[r²SCAN] Sc3AlN (space group No. 221), (110) surface plane: E_surf = 1.93 J/m^2
[r²SCAN+rVV10, harmonic] Cs2K2ZnP2 (space group No. 166), element: K: square root of the one-axis MSD of potassium atoms at 298 K from vdW-corrected r²SCAN = 0.194 Å